Calculated properties

At the r²SCAN level, intermetallic Ti<sub>4</sub>Pd<sub>5</sub>Zn [P4/mmm] shows an ε<sub>1</sub> at 633 nm of -5.2 and an imaginary part of the dielectric function at 633 nm of 16.
At the r²SCAN level, Cr3Sn [Pm-3n] shows a DOS near E<sub>F</sub> (about ±0.2 eV) of 0.934 states/eV per atom and an elastic stiffness coefficient c<sub>44</sub> of 90.06 GPa.
According to r²SCAN+rVV10, the zirconium selenide ZrSe<sub>3</sub> [Cmcm] has an a-axis electron effective mass of 0.14 mₑ, an electron effective mass along [010] of 2.0 mₑ and a c-axis electron effective mass of 4.0 mₑ.
At the HSE06+BSE level, Ca2LaNbO6 [R3] (at 8 GPa) (remark: doubtful) shows a binding energy of the first direct exciton of 1.078 eV, an E<sub>X</sub> (lowest bright state) of 4.554 eV and a RI at 589 nm (incl. excitons) of 2.161.
According to r²SCAN, Ca<sub>3</sub>SeC<sub>3</sub> [Cmmm] (+1.5% [010] uniaxial strain) has a calculated lowest direct band-gap energy E<sub>dir</sub> of 0.662 eV.
At the HSE06 level, the cadmium zinc selenide Cd<sub>3</sub>ZnSe<sub>4</sub> [R3m] (at a pressure of 2 GPa) shows a wavenumber of the lowest-lying optical phonon at the Brillouin zone centre (negative if imaginary) of 28.08 cm⁻¹.
According to r²SCAN, the lanthanum palladium silicide La<sub>2</sub>Pd<sub>5</sub>Si [I4mm] has an ε<sub>1</sub> at 633 nm of -3.4 and an imaginary part of the dielectric function at 633 nm of 15.
According to HSE06+SOC, conduction electrons in barium silver indium fluoride BaAgInF<sub>6</sub> [P312] has a peak thermoelectric power factor per relaxation time at room temperature of 3.2 ×10¹⁰ W/(m K² s), a peak thermoelectric power factor per relaxation time at 600 K of 8.9 ×10¹⁰ W/(m K² s) and a peak thermoelectric power factor per relaxation time at 900 K of 16 ×10¹⁰ W/(m K² s).
According to r²SCAN, Ga<sub>8</sub>Ge<sub>2</sub>O<sub>15</sub> [C2/m] has a mass density of 5.78 g/cc, a formation energy with respect to competing phases of 135 meV atom⁻¹, an E<sub>coh</sub> per atom of 4.79 eV atom⁻¹ and an electronic density of states at the Fermi level N(E<sub>F</sub>) of 0.11 per eV per atom.
According to r²SCAN, intermetallic ScTa<sub>2</sub>Ru [Immm] has a heat of formation of -0.27 eV atom⁻¹.
At the r²SCAN level, the vanadium tungsten gallium carbide V<sub>4</sub>W<sub>2</sub>Ga<sub>3</sub>C<sub>3</sub> [C2/c] shows a DOS at E<sub>F</sub> with SOC of 0.48 per eV per atom.
According to HSE06, N incorporated on the Te sublattice in strontium calcium telluride SrCa<sub>3</sub>Te<sub>4</sub> [Cmmm] (Wyck. 4i, x/a = 0, y/b = 0.25, z/c = 0) (remark: further charges may be stable) has a trap level E<sub>t</sub> − E<sub>v</sub> (+1/-1) of 0.56 eV and a trap depth E<sub>c</sub> − E<sub>t</sub> (+1/-1) of 1.75 eV.
At the LAK level, Cu4O3 [I41/amd] (remark: in its own antiferromagnetic order) shows a net spin moment of 0.00 μB/atom.
At the r²SCAN level, the yttrium palladium platinum silicide Y<sub>2</sub>PdPt<sub>4</sub>Si<sub>3</sub> [P-4m2] shows a partial DOS of Y 4d states at E<sub>F</sub> per eV and Y atom of 0.56, a partial DOS of Pd 4d states at E<sub>F</sub> per eV and Pd atom of 0.33, a partial DOS of Pt 5d states at E<sub>F</sub> per eV and Pt atom of 0.40 and a partial DOS of Si 3p states at E<sub>F</sub> per eV and Si atom of 0.43.
According to r²SCAN, SrNiGe2Si [I4mm] has a ρλ along the worst axis of 18.6 ×10⁻¹⁶ Ω m².
According to r²SCAN, LiScMo2O8 [P-3m1] has an atomic volume of 14.0 Å³/atom.